{"formula": "SiS₂(010) (Ibam) covered by InGa₃N₄(010) (Cm) [wurtzite (11-20)]", "xc": "r²SCAN+rVV10", "work of separation [J/m²]": 0.45, "shortest distance across [Å]": 2.74, "interface dipole [eV]": 0.90}